Simulation summary

| formula | space group | functional | remark | result |
|---|---|---|---|---|
| lithium niobium chloride LiNbCl<sub>3</sub> | R3c | r2SCAN | - | magnetic moment 0.00 μB/formula unit |
| SrCrCoPdP<sub>3</sub> | Pc | r2SCAN | - | magnetic moment 0.00 μB per formula unit |
| intermetallic Ti<sub>3</sub>Fe<sub>2</sub>Be | P4/mmm | r2SCAN | - | net moment 0.00 μB/formula unit |
| Fe5B3O9F | Cm | PBE+U | another spin order may be lower | total magnetic moment 4.00 μB per formula unit |
| LiBO2 | Pca21 | r2SCAN | - | total spin moment per formula unit 0.00 μB |
| La2Rh2O7 | Fd-3m | r2SCAN | - | net magnetic moment 2.00 μB/formula unit |
| Ba7PS5 | Cmcm | r2SCAN+rVV10 | - | total spin moment 0.93 μB/formula unit |
| Ba2Ge3Te | Cmcm | r2SCAN+rVV10 | - | total spin moment 0.00 μB/formula unit |